Calculated properties

r²SCAN+rVV10 gives Fm-3m Al(100) on P6/mmm TaB2(10-12), fit 2 an interfacial work of separation of 3.18 J/m2, a minimum interfacial distance of 2.27 Å and a Φ(Al) − Φ(TaB$_2$) of 0.133 eV.
r²SCAN+rVV10 gives CuInSe$_2$(110) (I$\bar{4}$2d) on AlInAs$_2$(112) (P$\bar{4}$m2) [zincblende (110)], fit 2 an interfacial work of separation of 1.33 J/m2, a minimum distance across the interface of 2.35 Å and a potential step due to the interface dipole of 0.11 eV.
r²SCAN+rVV10 gives P6/mmm ThNi2(10-11) on Pmc21 AlGaN2(010) [wurtzite (10-10)] (remark: this method failed a lab check: work of separation) an interfacial work of separation of 3.02 J/m2.
r²SCAN+rVV10 predicts that ScPd$_3$(100) (Pm$\bar{3}$m) on Sb$_2$Se$_3$(100) (Pnma) (remark: this method failed a lab check: work of separation) has an interfacial work of separation of 1.70 J/m2.
r²SCAN+rVV10 gives Sb(0001) (R$\bar{3}$m) on NbN(100) (Fm$\bar{3}$m) an interfacial work of separation of 0.78 J/m2, a minimum interfacial distance of 2.89 Å and a Φ(Sb) − Φ(NbN) of 1.17 eV.
r²SCAN+rVV10 gives Al$_3$Sc(111) bonded to K-terminated KMgF$_3$(001) (cubic perovskite type) (remark: the interface didn't stay intact; this method failed a lab check: a work of adhesion's change between two substrates) an interfacial work of separation of 0.37 J/m2, a work of adhesion (capped at twice the metal surface energy) of 0.37 J/m2 and a contact angle of 139 degrees.
r²SCAN+rVV10 predicts that I-42m Zr3GeO8(101) on Pbcn CaNb2O6(100) has an interfacial work of separation of 1.84 J/m2, a minimum interfacial distance of 2.14 Å and an interfacial dipole shift of 3.13 eV.
r²SCAN+rVV10 gives Fm-3m HoAs(100) on Pm-3m ScRh3(100) an interfacial work of separation of 3.89 J/m2, a minimum interfacial distance of 2.55 Å and a Φ(HoAs) − Φ(ScRh$_3$) of -0.957 eV.